compound; space group; system; functional; remark; result
C10H15N3O8; P1; at 4 GPa; HSE06+D3; doubtful; hole mass (harmonic mean over directions) 4.178 m_e
SnHgZn2S4; I-42m; -; DFT-PBEsol; -; hole mass (harmonic mean over directions) 1.249 m_e
ordered Ba0.75Ca0.25Se; Pm-3m; -; OFR2; -; hole mass (harmonic mean over directions) 0.481 m_e
C8O4S2; Pca21; -; mBJ; -; hole mass (harmonic mean over directions) 3.295 m_e
K2PtF6; P-3m1; -; SCAN; doubtful; hole mass (harmonic mean over directions) 4.420 m_e
SiCO4; P1; -; DFT-r2SCAN; doubtful; hole mass (harmonic mean over directions) 4.040 m_e
BeZnTe2; P3m1; -; PBEsol+D3(BJ); -; hole mass (harmonic mean over directions) 0.298 m_e
Ag2ThBr6; P-31m; -; BEEF-vdW; doubtful; hole mass (harmonic mean over directions) 1.654 m_e
ordered Ba3Mg0.5Zn0.5S4; R32; -; DFT-r2SCAN; -; hole mass (harmonic mean over directions) 0.755 m_e
K2AgF3; P-3m1; -; DFT-HSE06; doubtful; hole mass (harmonic mean over directions) 8.616 m_e
C4H4GaI3N2; P-1; -0.8% biaxial strain in the (001) plane; HSE06+D3(BJ); doubtful; hole mass (harmonic mean over directions) 2.089 m_e
KNaCu2TeSe; P3m1; 1 + 1 superlattice; TASK; -; hole mass (harmonic mean over directions) 0.265 m_e
MgHg2Zn3Te6; P3m1; -; GLLB-SC; -; hole mass (harmonic mean over directions) 0.181 m_e
Sr3Bi2; R-3c; -; PBEsol+SOC; doubtful: the gap is so narrow that the bands may be inverted; hole mass (harmonic mean over directions) 0.118 m_e
Hf2Ni2AlSb; I-42d; -; DFT-r2SCAN; doubtful; hole mass (harmonic mean over directions) 0.874 m_e
NaCdBr3; R-3; -; DFT-HSE06; doubtful; hole mass (harmonic mean over directions) 1.405 m_e
α-silver gallium oxide; -; -; DFT-r2SCAN; doubtful; hole mass (harmonic mean over directions) 0.710 m_e
ordered Mg0.5Zn0.5SnAs2; I-4; -; MS1; -; "hole mass (harmonic mean over directions) 0.127 m_e; energy of mixing from ZnSnAs2 and MgSnAs2 in the I-42d structure 6.562 meV/atom"
strontium trisulfide (SrS3); P-421m; -; DFT-r2SCAN; -; hole mass (harmonic mean over directions) 1.313 m_e
SnSi2O6; C222; +2.4% biaxial strain in the (001) plane, other dimensions held; DFT-r2SCAN; doubtful; hole mass (harmonic mean over directions) 3.663 m_e
Be2HgZnTe4; P3m1; -; DFT-PBEsol; -; "hole mass (harmonic mean over directions) 0.241 m_e; shear modulus (Hill average) 24.26 GPa; Young's modulus (Hill average) 62.78 GPa; elastic constant C11 80.82 GPa; elastic constant C12 33.12 GPa"
SrLaZnNbO6; P1; -; DFT-r2SCAN; doubtful; "hole mass (harmonic mean over directions) 0.752 m_e; shear modulus (Hill average) 59.52 GPa; Young's modulus (Hill average) 158.2 GPa; Poisson's ratio (Hill average) 0.330; longitudinal speed of sound in a polycrystal 6.123 km/s"
Zn2LaBiO6; R-3; -; DFT-r2SCAN; doubtful; hole mass (harmonic mean over directions) 1.547 m_e
Li2HgSnS2Se2; Fmm2; -; revTPSS; -; hole mass (harmonic mean over directions) 0.463 m_e
CsKPdBr4; I-4m2; -; r²SCAN-L; -; hole mass (harmonic mean over directions) 3.534 m_e
Ba2InPO6; Fm-3m; -; HISS+SOC; doubtful; hole mass (harmonic mean over directions) 1.492 m_e
LaAlSe2; Pmn21; -; DFT-r2SCAN; -; hole mass (harmonic mean over directions) 0.453 m_e
lead metaborate (PbB2O4); Cccm; -; r²SCAN-L; -; "hole mass (harmonic mean over directions) 1.657 m_e; median energy of the optical transitions 8.199 eV"
ZrGe4SiN8; I-4; -; SCAN+rVV10; doubtful; hole mass (harmonic mean over directions) 2.760 m_e
InAsS4; I-4; -; DFT-PBEsol; doubtful; hole mass (harmonic mean over directions) 0.889 m_e
β-Li3TaO4; C2/c; +2% uniaxial strain along [001], other dimensions held; DFT-PBEsol; doubtful; hole mass (harmonic mean over directions) 1.989 m_e
Ba2Al2O5; P4/mmm; -; DFT (LDA); doubtful; hole mass (harmonic mean over directions) 0.950 m_e